{"compound": "BiCoRuO6", "space_group": "P312", "system": "at 300 K", "method": "r²SCAN+U", "remark": "metallic, and in good metals electrons carry most of the heat; the lattice part leaves out scattering by electrons, so may be too high", "lattice thermal conductivity κL of an individual 100 nm crystallite along the a axis [W/(m·K)]": 4.0, "lattice thermal conductivity along the b axis within a single 100 nm grain [W/(m·K)]": 4.0, "κL along c in a single 100 nm grain [W/(m·K)]": 3.2}
{"compound": "tetragonal CeSF", "space_group": "P4/nmm, No. 129", "system": "at T = 600 K", "method": "DFT (r2SCAN)", "lattice thermal conductivity κL of an individual 100 nm crystallite along the a axis [W/(m·K)]": 2.0, "lattice thermal conductivity along the b axis within a single 100 nm grain [W/(m·K)]": 2.0, "κL along c in a single 100 nm grain [W/(m·K)]": 1.8}
{"compound": "monoclinic Sr₂B₂O₅", "space_group": "P2₁/c, No. 14", "system": "at T = 300 K", "method": "DFT (r2SCAN)", "lattice thermal conductivity κL of an individual 100 nm crystallite along the a axis [W/(m·K)]": 1.9, "lattice thermal conductivity along the b axis within a single 100 nm grain [W/(m·K)]": 1.8, "κL along c in a single 100 nm grain [W/(m·K)]": 1.5}
{"compound": "CaLu2O4", "space_group": "Pnma", "system": "at 300 K", "method": "DFT (r2SCAN)", "lattice thermal conductivity κL of an individual 100 nm crystallite along the a axis [W/(m·K)]": 1.5, "lattice thermal conductivity along the b axis within a single 100 nm grain [W/(m·K)]": 4.3, "κL along c in a single 100 nm grain [W/(m·K)]": 1.5}
{"compound": "TbPO4", "space_group": "I41/amd", "system": "at 300 K", "method": "DFT (r2SCAN)", "lattice thermal conductivity κL of an individual 100 nm crystallite along the a axis [W/(m·K)]": 8.1, "lattice thermal conductivity along the b axis within a single 100 nm grain [W/(m·K)]": 8.1, "κL along c in a single 100 nm grain [W/(m·K)]": 9.8}
{"compound": "tetragonal Cu₃YBa₂O₆", "space_group": "P4/mmm, No. 123", "system": "at T = 300 K", "method": "DFT (r2SCAN)", "lattice thermal conductivity κL of an individual 100 nm crystallite along the a axis [W/(m·K)]": 4.2, "lattice thermal conductivity along the b axis within a single 100 nm grain [W/(m·K)]": 4.2, "κL along c in a single 100 nm grain [W/(m·K)]": 1.1}
{"compound": "trigonal ScCuS₂", "space_group": "P3m1, No. 156", "system": "at T = 600 K", "method": "DFT (r2SCAN)", "lattice thermal conductivity κL of an individual 100 nm crystallite along the a axis [W/(m·K)]": 1.7, "lattice thermal conductivity along the b axis within a single 100 nm grain [W/(m·K)]": 1.7, "κL along c in a single 100 nm grain [W/(m·K)]": 1.1}
{"compound": "tetragonal TaO₂", "space_group": "I4₁/a, No. 88", "system": "at T = 600 K", "method": "DFT (r2SCAN)", "lattice thermal conductivity κL of an individual 100 nm crystallite along the a axis [W/(m·K)]": 2.7, "lattice thermal conductivity along the b axis within a single 100 nm grain [W/(m·K)]": 2.7, "κL along c in a single 100 nm grain [W/(m·K)]": 3.2}
{"compound": "rhombohedral IrRhMg₂O₆", "space_group": "R3, No. 146", "system": "at T = 300 K", "method": "DFT (r2SCAN)", "lattice thermal conductivity κL of an individual 100 nm crystallite along the a axis [W/(m·K)]": 6.2, "lattice thermal conductivity along the b axis within a single 100 nm grain [W/(m·K)]": 6.2, "κL along c in a single 100 nm grain [W/(m·K)]": 7.2}
{"compound": "monoclinic Ga₂Se₂S", "space_group": "Cc, No. 9", "system": "at T = 300 K", "method": "DFT (r2SCAN)", "lattice thermal conductivity κL of an individual 100 nm crystallite along the a axis [W/(m·K)]": 3.4, "lattice thermal conductivity along the b axis within a single 100 nm grain [W/(m·K)]": 2.8, "κL along c in a single 100 nm grain [W/(m·K)]": 4.3}
{"compound": "trigonal MnBaAsO₆", "space_group": "P312, No. 149", "system": "at T = 600 K", "method": "r²SCAN+U", "remark": "metallic, and in good metals electrons carry most of the heat; the lattice part leaves out scattering by electrons, so may be too high", "lattice thermal conductivity κL of an individual 100 nm crystallite along the a axis [W/(m·K)]": 2.4, "lattice thermal conductivity along the b axis within a single 100 nm grain [W/(m·K)]": 2.4, "κL along c in a single 100 nm grain [W/(m·K)]": 1.3}
{"compound": "tetragonal SnBa₄P₄", "space_group": "P4₂/nmc, No. 137", "system": "at T = 300 K", "method": "r²SCAN+rVV10", "lattice thermal conductivity κL of an individual 100 nm crystallite along the a axis [W/(m·K)]": 1.1, "lattice thermal conductivity along the b axis within a single 100 nm grain [W/(m·K)]": 1.1, "κL along c in a single 100 nm grain [W/(m·K)]": 1.0}